First-principles data

According to vdW-DF-C09, SnGeSTe (Pm) has an electron effective mass m* of 0.28 m_e.
According to r2SCAN+rVV10, (N2H6)2(N2H5)2(P6O18) (P-1) has a hole band mass in a direction inclined at 4° to [100] of 35 m_e.
At the MACE-MPA-0 (machine-learned potential) level, a neutral Mn vacancy in CaMn4Al8 (I4/mmm) (26-atom cell, from the pure elements) shows a formation energy E_f of 1.41 eV.
According to r2SCAN+rVV10, In3MgNa3Cl8 (R-3m) has a volume per atom of 26.8 Å³ per atom.
According to DFT (r2SCAN), AgMgYCa (P4mm) has an average net Bader charge per Ca atom of 1.27 e, an average net Bader charge per Y atom of 1.31 e, an average net Bader charge per Mg atom of -0.77 e and an average net Bader charge per Ag atom of -1.81 e.
At the r2SCAN+SOC level, holes in Ba6OSe3S2 (C2/m) shows a peak thermoelectric power factor per relaxation time at 300 K of 14 ×10¹⁰ W/(m K² s), a peak thermoelectric power factor per relaxation time at 600 K of 32 ×10¹⁰ W/(m K² s) and a peak thermoelectric power factor per relaxation time at 900 K of 42 ×10¹⁰ W/(m K² s).
At the DFT (r2SCAN) level, Ni6Ca2BP (R-3m) shows a dNN(Ni–B) of 1.96 angstrom, a dNN(Ni–P) of 2.25 angstrom and a dNN(Ca–Ni) of 2.91 angstrom.
According to DFT (r2SCAN), a-MoWTiB (atomic ratio Mo:W:Ti:B = 31:19:10:40) (remark: a learned potential made the glass) has a volumetric mass density of 10.2 g/cc.
According to hybrid DFT (HSE06), the point defect Sb_{Pb} in PbCuYS3 (Pnma) (1 out of 8) (remark: doubtful: the cells may differ in a second way, such as a distortion that only some of them made, so their differences needn't come from the stated change) has a substitution energy E_sub of 1.93 eV.
According to DFT (r2SCAN), a GaCoMg(011) slab (Cmcm) has an E_surf of 1.38 J m-2.
According to r2SCAN with HSE06 band edges, the point defect Li_{Zn} in Al2ZnGeN4 (I-42m) (remark: further charges may be stable) has a no. of unpaired electrons for defect charge 0 of 1 and a no. of unpaired electrons for defect charge -1 of 0.00.
At the r2SCAN with HSE06 band edges level, interstitial Cu in α-quartz SiO2 (P3221) shows a free-to-bound emission linewidth at 300 K (hole capture in charge state -1) of 0.77 eV.
At the r2SCAN+rVV10 level, C14H8F16I2N2 (P-1) shows a per-atom electron population of the occupied C(2p) states of 2.2, a centre of gravity of the occupied C 2p states with respect to the top of the valence band of -5.44 eV, a per-atom electron population of the occupied H(1s) states of 0.7, a centre of gravity of the occupied H 1s states with respect to the top of the valence band of -4.24 eV, a per-atom electron population of the occupied N(2p) states of 3.6 and a centre of gravity of the occupied N 2p states with respect to the top of the valence band of -2.18 eV.
According to DFT (r2SCAN), Al8Hf3Sc (R3m) has a real relative permittivity (n² − k²) at 633 nm of 5.9 and an ε2 at 633 nm of 34.
According to rVV10, TiBr2Cl (P1) has a net magnetic moment μ of 0.25 μB/atom.
According to DFT (r2SCAN), a Zr3P(110) slab (P4_2/n) has an E_surf of 1.82 J m-2.